Calculated properties

Hf2Se [P-3m1] was studied in DFT (r2SCAN), where its density equals 11.50 g/cm³, its energy relative to competing phases equals 68 meV atom⁻¹, its atomisation energy per atom equals 5.95 eV per atom and its DOS at the Fermi level equals 0.29 per eV per atom.
calcium selenite [P2₁/m] was studied in r²SCAN+U, where its density equals 4.02 g/cm³.
NaLa₂Os₃O₁₁ [Pn-3] was studied in DFT (r2SCAN), where its density equals 8.16 g/cm³, its energy relative to competing phases equals 56 meV atom⁻¹ and its atomisation energy per atom equals 5.79 eV per atom.
Ca3PtAs2 [Pnma] was studied in DFT (r2SCAN), where its density equals 5.33 g/cm³, its energy relative to competing phases equals 37 meV atom⁻¹ and its atomisation energy per atom equals 4.19 eV per atom.
Within r²SCAN+rVV10, amorphous In72Si19Zn9 oxide (remark: a learned potential made the glass) is found to have a density of 5.923 g/cm³, a Young modulus of 99.444 GPa, a mean number of nearest neighbours around a cation of 5.197, an average nearest-neighbor bond length of 2.067 Å and a formation energy of -2.028 eV per atom.
Within r²SCAN+rVV10, Al₂BiSb [R3m] is found to have a density of 5.24 g/cm³ and an atomisation energy per atom of 3.31 eV per atom.
Within DFT (r2SCAN), LiMgCr₄Se₈ [F-43m] is found to have a density of 4.81 g/cm³, an energy relative to competing phases of 19 meV atom⁻¹, an atomisation energy per atom of 3.64 eV per atom and a DOS at the Fermi level of 0.43 per eV per atom.
ordered HgAs₁.₅P₀.₅ [P2₁] was studied in DFT (r2SCAN), where its density equals 6.90 g/cm³ and its atomisation energy per atom equals 2.12 eV per atom.
Within DFT (r2SCAN), Sc₂Ge [Pnma] is found to have a density of 4.47 g/cm³, an energy relative to competing phases of 81 meV atom⁻¹, an atomisation energy per atom of 4.71 eV per atom and a DOS at the Fermi level of 0.44 per eV per atom.
ordered Ge₀.₄Si₀.₆Se [P-1] was studied in r²SCAN+rVV10, where its density equals 4.17 g/cm³, its energy relative to competing phases equals 35 meV atom⁻¹ and its atomisation energy per atom equals 3.95 eV per atom.
Within DFT (r2SCAN), stishovite (silicon dioxide) [P4₂/mnm] is found to have a density of 4.27 g/cm³, an energy relative to competing phases of 143 meV atom⁻¹ and an atomisation energy per atom of 6.33 eV per atom. Experimentally, SiO2 (P42/mnm) has a density of 4.29 g/cm³ (stishovite, quenched, zero pressure) and a cohesive energy of 1809.7 kJ/mol (stishovite, 298 K, enthalpy of atomisation from thermochemical data).
CsLa₂AgS₄ [Cmcm] was studied in r²SCAN+rVV10, where its density equals 4.78 g/cm³, its energy relative to competing phases equals -6 meV atom⁻¹ and its atomisation energy per atom equals 5.02 eV per atom.
Within DFT (r2SCAN), YNi₅ [P6/mmm] is found to have a density of 7.99 g/cm³, an energy relative to competing phases of -29 meV atom⁻¹, an atomisation energy per atom of 4.86 eV per atom and a DOS at the Fermi level of 0.72 per eV per atom. In the lab, it shows a density of 7.76 g/cm³ (CaCu5 type, X-ray density from lattice constants).
glassy Al₂O₃-ZrO₂-P₂O₅-SrO (molar ratio 39.1:31.6:11.3:18) was studied in r²SCAN+rVV10 (remark: a learned potential made the glass), where its density equals 3.715 g/cm³, its Young modulus equals 99.286 GPa, its mean number of nearest neighbours around a cation equals 5.137, its average nearest-neighbor bond length equals 1.998 Å and its formation energy equals -3.213 eV per atom.
Pb3GeSn2 [P3m1] was studied in DFT (r2SCAN), where its density equals 7.109 g/cm³, its average nearest-neighbour interatomic distance equals 2.816 Å, its cell length a equals 4.656 Å, its unit-cell parameter c equals 23.19 Å and its ⟨dNN⟩ (Pb site, 4-fold coordination) equals 2.901 Å.
Within DFT (r2SCAN), Ca₂RuIn [R3m] is found to have a density of 4.62 g/cm³, an energy relative to competing phases of 70 meV atom⁻¹, an atomisation energy per atom of 3.50 eV per atom and a DOS at the Fermi level of 0.99 per eV per atom.
Within DFT (PBEsol), MnRu₂Sb [R-3m] is found to have a density of 10.75 g/cm³, an average nearest-neighbour interatomic distance of 2.654 Å, a cell length a of 4.358 Å, a unit-cell parameter c of 10.67 Å and a ⟨dNN⟩ (Sb site, 8-fold coordination) of 2.669 Å.
Within DFT (r2SCAN), ThMn₂Si₂ [I4/mmm] is found to have a density of 7.49 g/cm³, an energy relative to competing phases of -104 meV atom⁻¹, an atomisation energy per atom of 4.98 eV per atom and a DOS at the Fermi level of 0.36 per eV per atom.
Within DFT (r2SCAN), Ni₁₄AlSn [P4/mmm] is found to have a density of 8.97 g/cm³, an energy relative to competing phases of 44 meV atom⁻¹, an atomisation energy per atom of 4.60 eV per atom and a DOS at the Fermi level of 1.08 per eV per atom.
ReMnB2 [Amm2] was studied in DFT (r2SCAN), where its density equals 11.67 g/cm³, its energy relative to competing phases equals 44 meV atom⁻¹, its atomisation energy per atom equals 6.11 eV per atom and its DOS at the Fermi level equals 0.33 per eV per atom.
SrNi₂Ge [R-3m] was studied in DFT (r2SCAN), where its density equals 6.06 g/cm³, its energy relative to competing phases equals 1 meV atom⁻¹, its atomisation energy per atom equals 4.16 eV per atom and its DOS at the Fermi level equals 0.55 per eV per atom.
Cu₂InMoO₄ [R-3m] was studied in r²SCAN+U, where its density equals 6.23 g/cm³ and its energy relative to competing phases equals 68 meV atom⁻¹.
TaPd₅Te [P4/mmm] was studied in DFT (PBEsol), where its density equals 11.61 g/cm³, its energy relative to competing phases equals 98 meV atom⁻¹ and its DOS at the Fermi level equals 0.94 per eV per atom.
Within r²SCAN+rVV10, Ag₅SbPON [P1] is found to have a density of 7.86 g/cm³, an energy relative to competing phases of 47 meV atom⁻¹, an atomisation energy per atom of 3.71 eV per atom and a DOS at the Fermi level of 0.18 per eV per atom.
Within r²SCAN+D3(BJ), TiPtTe4 [P2/m] is found to have a density of 7.771 g/cm³, an average nearest-neighbour interatomic distance of 2.719 Å, a cell length a of 6.050 Å, a cell length b of 3.943 Å, a unit-cell parameter c of 6.749 Å and a conventional unit-cell parameter β of 90.47 degrees.
GePoO₄ [I4₁/a] was studied in DFT (r2SCAN), where its density equals 8.10 g/cm³, its energy relative to competing phases equals 13 meV atom⁻¹ and its atomisation energy per atom equals 4.35 eV per atom.
Within DFT (r2SCAN), Ca₇ZnTa₃₂O₈₈ [P312] (without spin polarization) is found to have a density of 7.63 g/cm³ and an atomisation energy per atom of 7.24 eV per atom.
Er₃CuSnS₇ [P6₃] was studied in r²SCAN+rVV10, where its density equals 6.12 g/cm³ and its energy relative to competing phases equals 16 meV atom⁻¹.
Ga₂Al₄Sb₅P [P3m1] was studied in DFT (r2SCAN), where its density equals 4.426 g/cm³, its average nearest-neighbour interatomic distance equals 2.588 Å, its cell length a equals 4.263 Å, its unit-cell parameter c equals 21.14 Å and its ⟨dNN⟩ (Sb site, 4-fold coordination) equals 2.647 Å.
lanthanum metaphosphate [C222₁] was studied in DFT (r2SCAN), where its density equals 3.42 g/cm³, its energy relative to competing phases equals -10 meV atom⁻¹ and its atomisation energy per atom equals 5.78 eV per atom. When LaP3O9 (amorphous) is measured, the density is 3.26 g/cm³ (melt-quenched glass).
Within DFT (r2SCAN), LiLa3HfTiO9 [P-1] is found to have a density of 6.87 g/cm³, an energy relative to competing phases of 11 meV atom⁻¹ and an atomisation energy per atom of 6.90 eV per atom.
Within DFT (r2SCAN), NiTiTe₂ [P-3m1] is found to have a density of 7.27 g/cm³, an energy relative to competing phases of 181 meV atom⁻¹, an atomisation energy per atom of 3.96 eV per atom and a DOS at the Fermi level of 0.30 per eV per atom.